{"compound": "V3Ni5", "space_group": "Cmmm", "method": "r2SCAN", "energy above the convex hull [meV per atom]": 67, "E_coh [eV per atom]": 4.81, "density of states at the Fermi energy [per eV per atom]": 0.78, "Sommerfeld constant without mass enhancement [mJ/(mol K²)]": 14.80, "crystal density [g/cm^3]": 8.17}
{"compound": "La3SnSb2", "space_group": "Immm", "method": "r²SCAN+rVV10", "energy above the convex hull [meV per atom]": 95, "E_coh [eV per atom]": 4.86, "density of states at the Fermi energy [per eV per atom]": 0.57, "Sommerfeld constant without mass enhancement [mJ/(mol K²)]": 7.98, "crystal density [g/cm^3]": 6.18, "energy of formation including the spin-orbit interaction [eV per atom]": -1.241}
{"compound": "Pt7InSi2", "space_group": "I4/mmm", "method": "r2SCAN", "energy above the convex hull [meV per atom]": 0.0, "E_coh [eV per atom]": 5.81, "density of states at the Fermi energy [per eV per atom]": 0.28, "Sommerfeld constant without mass enhancement [mJ/(mol K²)]": 6.7, "crystal density [g/cm^3]": 16.21, "energy of formation including the spin-orbit interaction [eV per atom]": -0.621}
{"compound": "Ti3Ta2B6", "space_group": "Cmmm", "method": "r2SCAN", "energy above the convex hull [meV per atom]": 11, "E_coh [eV per atom]": 7.06, "density of states at the Fermi energy [per eV per atom]": 0.30, "Sommerfeld constant without mass enhancement [mJ/(mol K²)]": 7.8, "crystal density [g/cm^3]": 8.41, "energy of formation including the spin-orbit interaction [eV per atom]": -0.956}